Simulation summary

trigonal Cs3KCu2F9 (P-3m1)
functional: r2SCAN shifted to the HSE06 gap
calculated absorption edge offset above Eg: 0.03 eV
photon energy at which the direct absorption coefficient reaches 10 μm⁻¹: 0.92 eV
α at 589 nm (direct transitions only): 0.061 per μm
ideal solar cell efficiency η (thickness L = 0.5 μm, direct absorption): 17.2 %

NbMoBr6Cl4 (P1)
functional: r2SCAN+U+rVV10 shifted to the HSE06 gap
calculated absorption edge offset above Eg: 0.16 eV
photon energy at which the direct absorption coefficient reaches 10 μm⁻¹: 2.16 eV
α at 589 nm (direct transitions only): 8.0 per μm
ideal solar cell efficiency η (thickness L = 0.5 μm, direct absorption): 26.2 %

rhombohedral LiCmTe2 (R-3m)
functional: r2SCAN+rVV10 shifted to the HSE06 gap
calculated absorption edge offset above Eg: 0.39 eV
photon energy at which the direct absorption coefficient reaches 10 μm⁻¹: 2.60 eV
α at 589 nm (direct transitions only): 2.3 per μm
ideal solar cell efficiency η (thickness L = 0.5 μm, direct absorption): 18.3 %

tetragonal K2NiPuO6 (I4/mmm)
functional: r2SCAN+U shifted to the HSE06 gap
calculated absorption edge offset above Eg: 0.22 eV
photon energy at which the direct absorption coefficient reaches 10 μm⁻¹: 1.33 eV
α at 589 nm (direct transitions only): 19 per μm
ideal solar cell efficiency η (thickness L = 0.5 μm, direct absorption): 25.8 %

hexagonal Na3Sr3Bi2Sb (P-62m)
functional: r2SCAN+rVV10 shifted to the HSE06 gap
calculated absorption edge offset above Eg: 0.15 eV
photon energy at which the direct absorption coefficient reaches 10 μm⁻¹: 2.12 eV
α at 589 nm (direct transitions only): 9.7 per μm
ideal solar cell efficiency η (thickness L = 0.5 μm, direct absorption): 29.0 %

tetragonal In2NpCl6 (P42/mnm)
functional: r2SCAN+rVV10 shifted to the HSE06 gap
calculated absorption edge offset above Eg: 0.17 eV
photon energy at which the direct absorption coefficient reaches 10 μm⁻¹: 2.64 eV
α at 589 nm (direct transitions only): 1.9 per μm
ideal solar cell efficiency η (thickness L = 0.5 μm, direct absorption): 21.0 %

tetragonal EuHAt (P4/nmm)
functional: r2SCAN+rVV10 shifted to the HSE06 gap
calculated absorption edge offset above Eg: 0.45 eV
photon energy at which the direct absorption coefficient reaches 10 μm⁻¹: 2.99 eV
α at 589 nm (direct transitions only): 0.00 per μm
ideal solar cell efficiency η (thickness L = 0.5 μm, direct absorption): 6.0 %

tetragonal RbK2OI (P4/mmm)
functional: r2SCAN+rVV10 shifted to the HSE06 gap
calculated absorption edge offset above Eg: 0.20 eV
photon energy at which the direct absorption coefficient reaches 10 μm⁻¹: 4.64 eV
α at 589 nm (direct transitions only): 0.51 per μm
ideal solar cell efficiency η (thickness L = 0.5 μm, direct absorption): 16.6 %

orthorhombic Li4Sr3P4 (Immm)
functional: r2SCAN shifted to the HSE06 gap
calculated absorption edge offset above Eg: 1.13 eV
photon energy at which the direct absorption coefficient reaches 10 μm⁻¹: 3.08 eV
α at 589 nm (direct transitions only): 4.6 per μm
ideal solar cell efficiency η (thickness L = 0.5 μm, direct absorption): 11.7 %

In2SnTe4 (I-4)
functional: r2SCAN+rVV10 shifted to the HSE06 gap
calculated absorption edge offset above Eg: 0.60 eV
photon energy at which the direct absorption coefficient reaches 10 μm⁻¹: 1.56 eV
α at 589 nm (direct transitions only): 14 per μm
ideal solar cell efficiency η (thickness L = 0.5 μm, direct absorption): 14.0 %

SrCaTc2O8 (I-4)
functional: r2SCAN shifted to the HSE06 gap
calculated absorption edge offset above Eg: 0.27 eV
photon energy at which the direct absorption coefficient reaches 10 μm⁻¹: 2.74 eV
α at 589 nm (direct transitions only): 2.4 per μm
ideal solar cell efficiency η (thickness L = 0.5 μm, direct absorption): 17.6 %

orthorhombic Cm2Se2S (Cmcm)
functional: r2SCAN+rVV10 shifted to the HSE06 gap
calculated absorption edge offset above Eg: 1.11 eV
photon energy at which the direct absorption coefficient reaches 10 μm⁻¹: 2.70 eV
α at 589 nm (direct transitions only): 1.5 per μm
ideal solar cell efficiency η (thickness L = 0.5 μm, direct absorption): 8.3 %

Zn2AsI (I-42d)
functional: r2SCAN+rVV10 shifted to the HSE06 gap
calculated absorption edge offset above Eg: 0.05 eV
photon energy at which the direct absorption coefficient reaches 10 μm⁻¹: 3.34 eV
α at 589 nm (direct transitions only): 0.00 per μm
ideal solar cell efficiency η (thickness L = 0.5 μm, direct absorption): 14.7 %

rhombohedral AgHgF3 (R3c)
functional: r2SCAN shifted to the HSE06 gap
calculated absorption edge offset above Eg: 0.37 eV
photon energy at which the direct absorption coefficient reaches 10 μm⁻¹: 4.08 eV
α at 589 nm (direct transitions only): 2.6 per μm
ideal solar cell efficiency η (thickness L = 0.5 μm, direct absorption): 20.5 %

monoclinic PbGa2I2Br2 (C2/m)
functional: r2SCAN shifted to the HSE06 gap + spin-orbit coupling
calculated absorption edge offset above Eg: 0.06 eV
photon energy at which the direct absorption coefficient reaches 10 μm⁻¹: 2.68 eV
α at 589 nm (direct transitions only): 0.00 per μm
ideal solar cell efficiency η (thickness L = 0.5 μm, direct absorption): 12.1 %

K2Nb3Cl9 (C2/m)
functional: r2SCAN+rVV10 shifted to the HSE06 gap
calculated absorption edge offset above Eg: 0.03 eV
photon energy at which the direct absorption coefficient reaches 10 μm⁻¹: 1.57 eV
α at 589 nm (direct transitions only): 0.00 per μm
ideal solar cell efficiency η (thickness L = 0.5 μm, direct absorption): 16.8 %

monoclinic MnTh2Se5 (C2/c)
functional: r2SCAN+rVV10 shifted to the HSE06 gap
calculated absorption edge offset above Eg: 0.64 eV
photon energy at which the direct absorption coefficient reaches 10 μm⁻¹: 2.90 eV
α at 589 nm (direct transitions only): 0.00 per μm
ideal solar cell efficiency η (thickness L = 0.5 μm, direct absorption): 10.0 %

tetragonal AgZn2GaS4 (I-42m)
functional: r2SCAN shifted to the HSE06 gap
calculated absorption edge offset above Eg: 0.06 eV
photon energy at which the direct absorption coefficient reaches 10 μm⁻¹: 3.98 eV
α at 589 nm (direct transitions only): 0.00 per μm
ideal solar cell efficiency η (thickness L = 0.5 μm, direct absorption): 7.3 %

triclinic KReH2Cl8 (P-1)
functional: r2SCAN+rVV10 shifted to the HSE06 gap
calculated absorption edge offset above Eg: 0.01 eV
photon energy at which the direct absorption coefficient reaches 10 μm⁻¹: 1.27 eV
α at 589 nm (direct transitions only): 0.34 per μm
ideal solar cell efficiency η (thickness L = 0.5 μm, direct absorption): 19.7 %

triclinic NiCo5O12 (P-1)
functional: r2SCAN+U+rVV10 shifted to the HSE06 gap
calculated absorption edge offset above Eg: 0.30 eV
photon energy at which the direct absorption coefficient reaches 10 μm⁻¹: 2.73 eV
α at 589 nm (direct transitions only): 0.00 per μm
ideal solar cell efficiency η (thickness L = 0.5 μm, direct absorption): 12.4 %

NbV2O6 (P1)
functional: r2SCAN+U shifted to the HSE06 gap
calculated absorption edge offset above Eg: 0.04 eV
photon energy at which the direct absorption coefficient reaches 10 μm⁻¹: 2.57 eV
α at 589 nm (direct transitions only): 0.00 per μm
ideal solar cell efficiency η (thickness L = 0.5 μm, direct absorption): 13.3 %

Ba2Ag2NpS5 (C2/m)
functional: r2SCAN+rVV10 shifted to the HSE06 gap
calculated absorption edge offset above Eg: 0.60 eV
photon energy at which the direct absorption coefficient reaches 10 μm⁻¹: 2.79 eV
α at 589 nm (direct transitions only): 0.32 per μm
ideal solar cell efficiency η (thickness L = 0.5 μm, direct absorption): 13.1 %

monoclinic Mg3Hf2ZrN6 (C2/m)
functional: r2SCAN shifted to the HSE06 gap
calculated absorption edge offset above Eg: 1.17 eV
photon energy at which the direct absorption coefficient reaches 10 μm⁻¹: 3.37 eV
α at 589 nm (direct transitions only): 0.00 per μm
ideal solar cell efficiency η (thickness L = 0.5 μm, direct absorption): 1.4 %

AmVSiO5 (P-1)
functional: r2SCAN+U shifted to the HSE06 gap
calculated absorption edge offset above Eg: 0.02 eV
photon energy at which the direct absorption coefficient reaches 10 μm⁻¹: 2.09 eV
ideal solar cell efficiency η (thickness L = 0.5 μm, direct absorption): 20.7 %